DFT results

| Compound | Symmetry | Method | Result |
|---|---|---|---|
| BiInRb₂I₆ | R3 | HSE06 | volume of the unit cell (hexagonal axes) 1492 Å³; number of formula units Z 3; volume per atom 49.73 Å³ |
| A-type Y₂O₃ | P3̄m1 | r²SCAN | unit cell volume 67.71 Å³; number of atoms in the cell 5; volume per atom 13.54 Å³ |
| Zn₃Hg₂S₄Se | R3m | PBEsol | volume of the unit cell (hexagonal axes) 666.1 Å³; number of atoms in the cell 30 |
| HgIF | P4/nmm | r2SCAN+rVV10 | unit cell volume (Z = 2) 173.9 Å³; volume per atom 28.98 Å³ |